{"formula": "orthorhombic DyMnB4", "sg": "Pbam", "xc": "DFT-r2SCAN", "unit cell volume (Z = 4) [Å³]": 232.1, "volume per atom [Å³]": 9.670}
{"formula": "orthorhombic LaY3Pt2", "sg": "Pmc21", "xc": "DFT-r2SCAN", "unit cell volume (12 atoms) [Å³]": 313.0, "volume per atom [Å³]": 26.08}
{"formula": "orthorhombic V3B4", "sg": "Immm", "xc": "PET-OMat-S (machine-learned potential)", "volume of the conventional unit cell (Z = 2) [Å³]": 119.9, "volume per atom [Å³]": 8.566}
{"formula": "Ga4B2As3Sb3", "sg": "P3m1", "xc": "N12", "cell volume (Z = 1) [Å³]": 267.8}